Ag3CuI4 in I-42m; r²SCAN with spin–orbit coupling; SO split-off energy 0.43 eV; valence-band spin splitting 0.00 meV; valence-band linear Rashba/Dresselhaus spin-splitting coefficient 0.07 eV Å; CB spin splitting 0.00 meV
CsMg3ZnAs3 in Pmm2; r²SCAN with spin–orbit coupling; SO split-off energy 0.28 eV; valence-band spin splitting 17 meV; valence-band linear Rashba/Dresselhaus spin-splitting coefficient 0.56 eV Å; CB spin splitting 0.00 meV
half-Heusler TiIrAs in F-43m; r²SCAN with spin–orbit coupling; SO split-off energy 0.56 eV; valence-band spin splitting 0.00 meV; CB spin splitting 0.00 meV